{"compound": "MnNaAs", "space_group": "P4/nmm", "method": "r2SCAN+rVV10", "largest principal effective mass of holes [m₀]": 10.55, "energy separation to the next band at the valence band maximum [eV]": 0.00, "smallest vertical gap to the next band up among states near the conduction band edge [eV]": 0.00, "minimum VB1–VB2 splitting over states near the VBM [eV]": 0.00}
{"compound": "Bi₂GeO₅", "space_group": "Cmc2₁", "method": "r2SCAN", "largest principal effective mass of holes [m₀]": 5.97, "energy separation to the next band at the valence band maximum [eV]": 0.49, "smallest vertical gap to the next band up among states near the conduction band edge [eV]": 1.10, "minimum VB1–VB2 splitting over states near the VBM [eV]": 0.26}
{"compound": "CuPbAsS₃", "space_group": "Pmn2₁", "method": "r2SCAN+rVV10", "largest principal effective mass of holes [m₀]": 2.83, "energy separation to the next band at the valence band maximum [eV]": 0.22, "smallest vertical gap to the next band up among states near the conduction band edge [eV]": 0.14, "minimum VB1–VB2 splitting over states near the VBM [eV]": 0.14, "absolute CBM offset between spin channels [eV]": 0.00, "energy separation between the VBM and the opposite-spin valence band edge [eV]": 0.00}
{"compound": "SrBeI4", "space_group": "I41/a", "method": "r2SCAN+rVV10", "largest principal effective mass of holes [m₀]": 7.62, "energy separation to the next band at the valence band maximum [eV]": 0.00, "smallest vertical gap to the next band up among states near the conduction band edge [eV]": 0.48, "minimum VB1–VB2 splitting over states near the VBM [eV]": 0.00, "absolute CBM offset between spin channels [eV]": 0.00, "energy separation between the VBM and the opposite-spin valence band edge [eV]": 0.00}
{"compound": "Y₂AgNaS₄", "space_group": "Imma", "method": "r2SCAN", "largest principal effective mass of holes [m₀]": 1.01, "energy separation to the next band at the valence band maximum [eV]": 0.10, "p-type Fermi surface complexity factor Nv*K*": 3.1}
{"compound": "NaMgBi", "space_group": "P4/nmm", "method": "r2SCAN+rVV10", "largest principal effective mass of holes [m₀]": 1.39, "energy separation to the next band at the valence band maximum [eV]": 0.54, "smallest vertical gap to the next band up among states near the conduction band edge [eV]": 0.38, "minimum VB1–VB2 splitting over states near the VBM [eV]": 0.00, "average effective mass of the heavier carrier [m₀]": 0.37, "contrast between electron and hole directions": 3.8}
{"compound": "LuNaO₂", "space_group": "R3̄m", "method": "r2SCAN", "largest principal effective mass of holes [m₀]": 11.34, "hole density-of-states effective mass [m₀]": 4.24, "energy separation to the next band at the valence band maximum [eV]": 0.00, "minimum VB1–VB2 splitting over states near the VBM [eV]": 0.00}
{"compound": "ordered LuOI₀.₅Cl₀.₅", "space_group": "P4mm", "method": "r2SCAN", "remark": "or more", "largest principal effective mass of holes [m₀]": 50}
{"compound": "AgNbO₃ (silver niobate)", "space_group": "R3c", "method": "r2SCAN", "largest principal effective mass of holes [m₀]": 5.49, "energy separation to the next band at the valence band maximum [eV]": 0.18, "smallest vertical gap to the next band up among states near the conduction band edge [eV]": 0.00, "minimum VB1–VB2 splitting over states near the VBM [eV]": 0.00, "electron Fermi surface complexity factor": 9.4}
{"compound": "vacancy-ordered double perovskite cesium hafnium bromide", "method": "r2SCAN+rVV10", "largest principal effective mass of holes [m₀]": 1.67, "energy separation to the next band at the valence band maximum [eV]": 0.00, "smallest vertical gap to the next band up among states near the conduction band edge [eV]": 0.00, "minimum VB1–VB2 splitting over states near the VBM [eV]": 0.00, "absolute CBM offset between spin channels [eV]": 0.00, "energy separation between the VBM and the opposite-spin valence band edge [eV]": 0.00}
{"compound": "α-TeO2", "space_group": "P41212", "method": "r2SCAN", "largest principal effective mass of holes [m₀]": 2.43, "min[E_VB1(k) − E_VB2(k)] for the top two valence bands near the VBM [eV]": 0.50, "smallest vertical gap to the next band up among states near the conduction band edge [eV]": 0.71}
{"compound": "vacancy-ordered double perovskite thallium zirconium chloride", "method": "r2SCAN", "largest principal effective mass of holes [m₀]": 1.90, "energy separation to the next band at the valence band maximum [eV]": 0.09, "average effective mass of the heavier carrier [m₀]": 2.32, "heavier-to-lighter carrier mean effective mass ratio": 1.22}
{"compound": "Y₂SrSe₄", "space_group": "P2/m", "method": "r2SCAN+rVV10", "largest principal effective mass of holes [m₀]": 2.17, "hole density-of-states effective mass [m₀]": 1.00, "energy separation to the next band at the valence band maximum [eV]": 0.09, "minimum VB1–VB2 splitting over states near the VBM [eV]": 0.04}
{"compound": "sulvanite-type copper tantalum sulfide", "space_group": "P4̄3m", "method": "r2SCAN", "largest principal effective mass of holes [m₀]": 0.99, "energy separation to the next band at the valence band maximum [eV]": 0.00, "smallest vertical gap to the next band up among states near the conduction band edge [eV]": 0.46, "minimum VB1–VB2 splitting over states near the VBM [eV]": 0.00}
{"compound": "TaSe₂Cl₂", "space_group": "C2/m", "method": "r2SCAN+rVV10", "largest principal effective mass of holes [m₀]": 6.35, "energy separation to the next band at the valence band maximum [eV]": 1.33, "smallest vertical gap to the next band up among states near the conduction band edge [eV]": 1.43, "minimum VB1–VB2 splitting over states near the VBM [eV]": 1.13, "lightest in-plane electron effective mass [m₀]": 0.30, "in-plane m*e,max/m*e,min": 43.7}
{"compound": "chalcopyrite magnesium silicon nitride", "method": "r2SCAN", "largest principal effective mass of holes [m₀]": 1.92, "energy separation to the next band at the valence band maximum [eV]": 0.66, "smallest vertical gap to the next band up among states near the conduction band edge [eV]": 0.85, "minimum VB1–VB2 splitting over states near the VBM [eV]": 0.19}
{"compound": "tetragonal scheelite BiVO4", "space_group": "I41/a", "method": "r2SCAN", "largest principal effective mass of holes [m₀]": 1.86, "energy separation to the next band at the valence band maximum [eV]": 0.75, "smallest vertical gap to the next band up among states near the conduction band edge [eV]": 0.34, "minimum VB1–VB2 splitting over states near the VBM [eV]": 0.48, "absolute CBM offset between spin channels [eV]": 0.00, "energy separation between the VBM and the opposite-spin valence band edge [eV]": 0.00}
{"compound": "RuCrP₄", "space_group": "P2/m", "method": "r2SCAN", "largest principal effective mass of holes [m₀]": 2.31, "energy separation to the next band at the valence band maximum [eV]": 0.35, "smallest vertical gap to the next band up among states near the conduction band edge [eV]": 0.46, "minimum VB1–VB2 splitting over states near the VBM [eV]": 0.13}
{"compound": "MnCdSe₂", "space_group": "P4̄m2", "method": "r2SCAN+rVV10", "largest principal effective mass of holes [m₀]": 3.24, "energy separation to the next band at the valence band maximum [eV]": 0.11, "smallest vertical gap to the next band up among states near the conduction band edge [eV]": 0.96, "minimum VB1–VB2 splitting over states near the VBM [eV]": 0.05}
{"compound": "BiLiO₂", "space_group": "Ibam", "method": "r2SCAN", "largest principal effective mass of holes [m₀]": 10.21, "energy separation to the next band at the valence band maximum [eV]": 0.08, "smallest vertical gap to the next band up among states near the conduction band edge [eV]": 0.00, "minimum VB1–VB2 splitting over states near the VBM [eV]": 0.00, "absolute CBM offset between spin channels [eV]": 0.00, "energy separation between the VBM and the opposite-spin valence band edge [eV]": 0.00}
{"compound": "CuNa₂P", "space_group": "Cmcm", "method": "r2SCAN+rVV10", "largest principal effective mass of holes [m₀]": 1.50, "energy separation to the next band at the valence band maximum [eV]": 0.27, "smallest vertical gap to the next band up among states near the conduction band edge [eV]": 0.10, "minimum VB1–VB2 splitting over states near the VBM [eV]": 0.06, "absolute CBM offset between spin channels [eV]": 0.00, "energy separation between the VBM and the opposite-spin valence band edge [eV]": 0.00}
{"compound": "Y₂CI₂", "space_group": "R3̄m", "method": "r2SCAN+rVV10", "largest principal effective mass of holes [m₀]": 3.88, "energy separation to the next band at the valence band maximum [eV]": 0.00, "smallest vertical gap to the next band up among states near the conduction band edge [eV]": 2.84, "minimum VB1–VB2 splitting over states near the VBM [eV]": 0.00, "absolute CBM offset between spin channels [eV]": 0.00, "energy separation between the VBM and the opposite-spin valence band edge [eV]": 0.00}
{"compound": "cubic indium germanate", "method": "r2SCAN", "largest principal effective mass of holes [m₀]": 4.04, "energy separation to the next band at the valence band maximum [eV]": 0.00, "smallest vertical gap to the next band up among states near the conduction band edge [eV]": 3.25, "minimum VB1–VB2 splitting over states near the VBM [eV]": 0.00, "absolute CBM offset between spin channels [eV]": 0.00, "energy separation between the VBM and the opposite-spin valence band edge [eV]": 0.00}
{"compound": "TaSbO4", "space_group": "Pna21", "method": "r2SCAN", "largest principal effective mass of holes [m₀]": 4.31, "energy separation to the next band at the valence band maximum [eV]": 0.28, "smallest vertical gap to the next band up among states near the conduction band edge [eV]": 0.00, "minimum VB1–VB2 splitting over states near the VBM [eV]": 0.00, "absolute CBM offset between spin channels [eV]": 0.00, "energy separation between the VBM and the opposite-spin valence band edge [eV]": 0.00}